First-principles data

formula; space group; system; theory; remark; result
orthorhombic Pd4SrP2; Cmmm, orthorhombic; -; DFT-r2SCAN; -; bulk resistivity times mean free path along the axis where the product is largest 19.1 ×10⁻¹⁶ Ω m²
glassy Si27Sb8As7Se58; -; -; r2SCAN+rVV10; a learned potential made the glass; "mean Born charge of As 0.08 e; mean Born charge of Sb 1.68 e; mean Born charge of Se -1.28 e; mean Born charge of Si 2.15 e"
hexagonal AlBeLa3S7; P63, hexagonal; -; DFT-r2SCAN; -; "elastic modulus c11 108 GPa; elastic modulus c12 35.9 GPa; elastic modulus c13 38.8 GPa; elastic modulus c33 83.4 GPa; elastic modulus c44 34.0 GPa"
Yb2(C3H2O6)3·6H2O; R32; -; r2SCAN+rVV10; -; "depth of the other spin channel's band edge below the valence band maximum 0.02 eV; energy of the other spin channel's band edge above the conduction band minimum 3.87 eV"
monoclinic Ru2Ba2As2N; C2/m, monoclinic; -; DFT-r2SCAN; -; "electron-phonon coupling strength 0.47; relative contribution of the three lowest phonon branches to λ 14 %; Tc 1.0 K; Tc^aniso 1.1 K; superconducting transition temperature from the McMillan formula 1.2 K; Allen-Dynes superconducting critical temperature 1.3 K"
CdI2-type HfS2; -; Sc dopant on a Hf site, Δμ at the growth limit of lowest defect ΔHf; r2SCAN+rVV10 with HSE06 band edges; -; defect formation energy at mid-gap 0.28 eV
triclinic SrSb2F12; P-1, triclinic; -; r2SCAN+rVV10; -; "energy above the ground-state hull 0.0 meV atom⁻¹; E_coh 4.12 eV atom⁻¹; density 4.73 g/cc; heat of formation with spin-orbit effects included -2.906 eV atom⁻¹"
trigonal RbCsTeF6; P3, trigonal; -; r2SCAN shifted to the HSE06 gap; -; "energy at which direct absorption first reaches 1 per micrometre 6.23 eV; theoretical onset energy in excess of the band gap Eg 0.01 eV; energy at which direct absorption first reaches 10 per micrometre 6.24 eV; α at 589 nm (direct transitions only) 0.00 per μm; photovoltaic efficiency limit of a 0.5 μm film from direct optical transitions 0.0 %"
YbAuSb; P63mc; -; DFT-r2SCAN; -; N(EF) including spin-orbit coupling 0.25 per eV per atom
γ-Ta2Ba4O9; P63/m, hexagonal; -1.2% strain applied along the [1-100] axis; DFT-PBEsol; -; static dielectric constant 17.7
orthorhombic PtPd6Fe5; Immm, orthorhombic; -; DFT-r2SCAN; -; site-projected magnetic moment of Pt 0.37 Bohr magnetons
La2Pd3Zn5; Ibam; -; DFT-r2SCAN; -; "Pd–Zn nearest-neighbor distance 2.54 Å; dNN(Zn–Zn) 2.54 Å; La–Pd nearest-neighbor distance 3.13 Å"
Sc3NiIr2Al3; P-62m; -; DFT-r2SCAN; -; bulk resistivity times mean free path along the axis where the product is largest 32.3 ×10⁻¹⁶ Ω m²
monoclinic Bi2PrRb3S6; C2/m, monoclinic; -; r2SCAN+rVV10; -; "mean Bader basin volume V_Bader of Rb 27.7 Å3; mean Bader basin volume V_Bader of Pr 20.2 Å3; mean Bader basin volume V_Bader of Bi 22.4 Å3; mean Bader basin volume V_Bader of S 32.8 Å3"
Pu2O2Te; P-3m1; -; TASK; -; magnetic moment per atom 2.00 μB per atom
rhombohedral YLiSSe; R3m, rhombohedral; -; WC; -; atomic volume 21.0 A^3/atom
cubic WN2; Fd-3m, cubic; missing N atom; r2SCAN with HSE06 band edges; -; "(1+/0) charge transition level above the VBM 1.37 eV; (1+/0) charge transition level below the CBM 0.00 eV"
orthorhombic RaH4S3; Pmc21, orthorhombic; -; r2SCAN+rVV10; -; ΔEf -0.75 eV atom⁻¹
ferroelectric LiNbO3; R3c; interstitial Li; DFT-HSE06; further charges may be stable; free-to-bound emission linewidth at 300 K (hole capture in charge state 0) 0.58 eV
monoclinic Ag2BaF6; C2/c, monoclinic; -; DFT-r2SCAN; -; "hole effective mass at 14° from the normal to the ab plane 9.5 m_0; m* of holes at 14° from the a-axis 25 m_0"
cubic Ba4SiP4; P-43n, cubic; T/K = 300; r2SCAN+rVV10; -; "third- to second-order force ratio F3/F2 in percent at classical thermal displacements 20; percent of heat-carrying phonon scattering due to four-phonon processes 5; coherence contribution to lattice thermal conductivity in percent 13"
glassy 82SiO2-9.3P2O5-8.7MgO (mol%); -; -; r2SCAN with HSE06's shift; a learned potential made the glass; "theoretical Tauc optical gap 7.186 eV; index of refraction at 633 nm 1.478"
orthorhombic Ru2Ge3; Pbcn, orthorhombic; -; r2SCAN + SOC; The undoped crystal's own electrons and holes change the coefficient by 10 μV/K or more up to 10¹⁸ per cm³ at 600 K and up to 10¹⁹ at 900 K, and the second set's often at heavier doping and lower temperature too. Those values hang on the gap, and on giving electrons and holes the same relaxation time. In the DFT code and without spin-orbit coupling, HSE06 gives these bands a gap of 0.87 eV; "intrinsic Seebeck coefficient at 300 K 671 uV/K; intrinsic Seebeck coefficient at 600 K 346 uV/K; intrinsic Seebeck coefficient at 900 K 228 uV/K"
Ti2Mo3WC3; P3m1; -; SOGGA; -; atomic volume 12.2 A^3/atom